Co4RuWSi4 in Cmmm; HSE; volume per atom: 12.0 Å3/atom
Hf4Cr in I4/m, no. 87, lattice parameters set to Ta4Cr values; PET-OMat-S (machine-learned potential) (remark: without LO-TO splitting); highest-frequency Γ mode without LO–TO splitting: 239 cm-1
SrCu2GeSe4 in Ama2, interstitial H, in the growth that favours it most; r2SCAN with HSE06 band edges; E_f(q = +1, EF = E_VBM): 1.03 eV; E_f(q = 0, EF = E_VBM): 2.37 eV; E_f(q = -1, EF = E_VBM): 2.76 eV
TaTeBr9 in P21/m, no. 11; HSE; computed band gap Eg: 2.76 eV
zincblende MgSe, vacant selenium site; r2SCAN+rVV10 with HSE06 band edges; PL band width W(300 K) for hole capture by the +1 state: 0.60 eV
MgZr6N in P-1, no. 2, substitutional hafnium impurity at the zirconium site (14-fold site), substituted fraction x = 1/18; vdW-DF-cx; density of states within about 0.4 eV of the Fermi energy: 0.978 states/eV per atom
PtSeBr2 in P-1, no. 2; r2SCAN+rVV10 shifted to the HSE06 gap; refractive index at 589 nm at 32° to the c axis: 3.13; refractive index at 589 nm for light polarized at 50° to a: 3.38; refractive index at 589 nm for light polarized at 58° to a: 4.44
trigonal Mg3Bi2, substitutional tin impurity at the bismuth site, in the growth limit that most favours this defect; r2SCAN+rVV10 with HSE06 band edges (remark: further charges may be stable); E_f(q = -1, EF = E_VBM): 0.51 eV